Computed values

GeSiON2 (Cm)
functional: r2SCAN shifted to the HSE06 gap
direct absorption onset at α = 1 μm⁻¹: 6.03 eV
theoretical offset of the absorption onset above the band gap: 0.77 eV
direct absorption onset at α = 10 μm⁻¹: 6.75 eV
α at 589 nm (direct transitions only): 0.00 per μm
maximum theoretical PV efficiency for a 0.5-micrometer-thick absorber (direct absorption only): 0.0 %

AlTiSe3 (Pnma)
functional: r2SCAN+rVV10
theoretical density: 4.30 g/cm3
ΔE vs. competing phases: 35 meV per atom
E_coh: 4.50 eV/atom
DOS at E_F: 0.16 per eV per atom

Ba2Pd6AlSn (C2/m)
functional: r²SCAN
Bader volume averaged over Ba sites: 27.0 Å^3
Bader volume averaged over Pd sites: 24.0 Å^3
Bader volume averaged over Al sites: 8.8 Å^3
Bader volume averaged over Sn sites: 23.3 Å^3

AgAuIn2O4 (P-6m2), Sr-for-Ag substitution, reservoirs: phases into which the host would decompose
functional: r2SCAN with HSE06 band edges
remark: further charges may be stable
ΔH_f (E_F = E_VBM + E_g/2): 3.49 eV

CoPd3 (Pm-3m)
functional: EAM (force field)
ω_max(Γ) of the simulation cell: 244.4 cm^-1

Rb2SrCdI6 (I4/m)
functional: r2SCAN+rVV10
theoretical density: 4.30 g/cm3
E_coh: 2.81 eV/atom

face-centered cubic Al(110)/orthorhombic CoGe2(201) stack
functional: r2SCAN+rVV10
ideal work of separation: 2.40 J/m2
closest atomic contact across the interface: 2.38 Å
work function of the film minus that of the substrate: -0.756 eV

ZnIn4As4S (R3m)
functional: r2SCAN+rVV10
remark: doubtful: the gap is so narrow that the bands may be inverted
CBM effective mass: 0.03 m_e

Ba3HfNb4O15 (P4bm)
functional: r²SCAN
magnitude of C_Q(Nb): 65.7 MHz
max. NQR freq. (Nb): 10.9 MHz

Ba8SbP4 (C2/m)
functional: r2SCAN+rVV10
electron occupation of the 3p subshell per phosphorus atom: 5.0
normalized first moment of the occupied P 3p projected density of states about E_F: -1.48 eV

TaNbCo4Al6 (I4/mmm), (100) in-plane biaxial strain of -0.5%
functional: r²SCAN
density of electronic states g(E) within roughly 0.4 eV on either side of the Fermi level: 0.482 states/eV per atom
E(ε) − E(0): 0.686 meV per atom
⟨σ_∥⟩ (tension positive): -1.661 GPa

C11H12ClN3O (P-1)
functional: r2SCAN+rVV10 shifted to the HSE06 gap
refractive index n (λ → ∞): 1.88
high-frequency dielectric constant: 3.52
refractive index n (λ = 589 nm): 1.97
optical anisotropy Δn in the long-wavelength limit: 0.535
Δn(589 nm): 0.653
ν_d: 11

Sc3RhIn2Al3 (P-62m)
functional: r²SCAN
principal EFG component V_zz at the Sc site: 1.23 ×10²¹ V/m²
quadrupole asymmetry parameter for scandium: 0.33
magnitude of C_Q(Sc): 6.52 MHz
max. NQR freq. (Sc): 1.38 MHz
principal EFG component V_zz at the Rh site: -3.28 ×10²¹ V/m²
quadrupole asymmetry parameter for rhodium: 0.00

Rb3Cd2Cl4F3 (Imm2)
functional: r2SCAN+rVV10
E above hull: 40 meV per atom
E_coh: 3.36 eV/atom
theoretical density: 3.86 g/cm3

La6GeP2Se3 (C2/m)
functional: r2SCAN+rVV10
ε′(633 nm): 4.7
imaginary permittivity ε″ at 633 nm: 4.2

zinc-blende gallium monoarsenide, at the r²SCAN equilibrium geometry
functional: r2SCAN with independent particles and G0W0's gap, where absorption reaches 1 per μm
theoretical optical bandgap: 1.49 eV
experiment: band gap = 1.42 eV (cubic, direct)